Computed values

At the BEEF-vdW level, 211 MAX phase AlNb$_{2}$C (remark: the same as without the splitting, since it is a metal in BEEF-vdW) shows a highest phonon at Γ with LO-TO splitting of 627 cm⁻¹. At the RPBE level, Ruddlesden-Popper TiSr$_{2}$O$_{4}$ shows a highest phonon at Γ with LO-TO splitting of 657 cm⁻¹. At the optB88-vdW level, hexagonal close-packed Zn (remark: the same as without the splitting, since it has no polar mode) shows a highest phonon at Γ with LO-TO splitting of 106 cm⁻¹. According to r2SCANh, zinc-blende AlP has a highest phonon at Γ with LO-TO splitting of 506 cm⁻¹ and a LO phonon at Γ of 506 cm⁻¹. In the lab, it shows a zone-centre LO phonon of 62.1 meV (zincblende).